Q: What does r2SCAN meta-GGA give for LaFeGa2 [Cmmm, No. 65]?
A: The calculated energy gap is 0.00 eV.

Task: estimate the GW (G0W0@PBE) result for CsCN5O2 [Cc] (on the lattice of RbCN5O2).
Answer: calculated energy gap 6.16 eV

Q: What does r2SCAN meta-GGA give for PtIn4 [P4/mmm, No. 123]?
A: The calculated energy gap is 0.00 eV.

Q: What does r2SCAN+U give for Fe9Ga7O24 [P1, No. 1]?
A: The calculated energy gap is 2.36 eV.

Task: estimate the DFT (PBEsol) result for Ag4SiGeS6 [P21, No. 4].
Answer: calculated energy gap 1.00 eV

Task: estimate the HSE06+D3 result for WTeSe [P-6m2, No. 187].
Answer: calculated energy gap 1.12 eV

Q: What does r2SCAN meta-GGA give for a NaNpCO5(100) slab [Pmn21, No. 31] (slab thickness = 7.3 Å) (remark: doubtful: the cell isn't fully relaxed)?
A: The calculated energy gap is 0.00 eV.

Q: What does HSE06 hybrid DFT give for W2N [P63/mmc]?
A: The calculated energy gap is 0.00 eV.